Calculated properties

Task: estimate the r2SCAN+U result for Ca3Cu2(AsO4)4 (space group P1).
Answer: r2SCAN+U phonon thermal conductivity in the a direction at 300 K from Boltzmann transport theory 1.81 W/(m·K), lattice contribution to the thermal conductivity along b at 300 K (Peierls–Boltzmann equation, r2SCAN with a Hubbard U correction) 1.66 W/(m·K), κph ∥ c (300 K, BTE, r2SCAN with Hubbard U) 2.06 W/(m·K), phonon thermal conductivity κph in the direction where it is highest, from the Boltzmann equation with r2SCAN+U at 300 K 2.44 W/(m·K), phonon mean free path at 50% cumulative lattice thermal conductivity at 300 K (BTE, r2SCAN+U) 25.5 nm and average lattice thermal conductivity of the isotopically pure crystal at 300 K (BTE, r2SCAN+U) 1.90 W/(m·K)